With DFT-HSE06, we obtain for Mg2SnCdSe4 (C2/m) a lattice parameter a of 13.39 Å, a cell parameter along the b axis of 4.005 Å, a lattice parameter c of 6.908 Å, a crystallographic density D_x of 5.420 g/cm3, an average nearest-neighbor distance of 2.780 Å and a β angle of the conventional unit cell of 99.89 °. With DFT-PBEsol, we obtain for Ta2Mn3Al (Cmmm) (-1.2% biaxial strain in the (001) plane) a lattice parameter a of 4.140 Å, a cell parameter along the b axis of 12.48 Å, a lattice parameter c of 3.061 Å, a crystallographic density D_x of 11.63 g/cm3, an average nearest-neighbor distance of 2.551 Å and a min. Al–1NN distance of 2.574 Å.